formula; symmetry; theory; result
Ga3PSb2; #44; DFT-PBEsol; "volume of the unit cell 304.9 Å³; number of atoms in the cell 12"
Al3PAs2; I-4m2; DFT-PBE; "cell volume V 271.3 Å³; number of atoms in the cell 12"
InB3N2As2; #156; r²SCAN+rVV10; unit cell volume (8 atoms) 101.5 Å³
tin(IV) oxide; #137; DFT-r2SCAN; "volume of the conventional unit cell 68.40 Å³; number of atoms in the cell 6; volume per atom 11.40 Å³"
Ba3NiSb6; #12; DFT-r2SCAN; conventional cell volume (40 atoms) 1364 Å³
ThCN; #12; r²SCAN+rVV10; "conventional cell volume 200.9 Å³; number of formula units Z 4"
Gd2IrPt3; #166; DFT-r2SCAN; "conventional cell volume (hexagonal axes) 335.2 Å³; number of atoms in the cell 18"
Hf3TaRh4; #8; DFT-r2SCAN; "conventional cell volume 274.5 Å³; number of atoms in the cell 16"
CaPt4In2Sn; #166; DFT-PBEsol; "unit cell volume (hexagonal axes) 438.5 Å³; number of formula units Z 3"
Ag2ZnPbS4; I-4; SevenNet-0 (machine-learned potential); "conventional cell volume 390.1 Å³; number of formula units Z 2"
HfZr3N4; #187; PET-MAD-S 1.6 (machine-learned potential); "volume of the unit cell 95.21 Å³; number of formula units Z 1"
YRh2; #227; RPBE; conventional cell volume (Z = 8) 439.4 Å³
TiNb2Si2; #127; DFT (LDA); "conventional cell volume 150.4 Å³; number of atoms in the cell 10"
Hg3SSe2; #9; PET-OMat-S (machine-learned potential); "volume of the unit cell (Z = 4) 707.9 Å³; volume per atom 29.50 Å³"
Mo3OsPt2; #123; DFT-r2SCAN; "unit-cell volume 90.36 Å³; number of formula units Z 1; volume per atom 15.06 Å³"
rhombohedral lanthanum oxide fluoride; -; CHGNet 0.3.0+D3(BJ) (machine-learned potential); "unit cell volume (hexagonal axes) 284.9 Å³; number of atoms in the cell 18"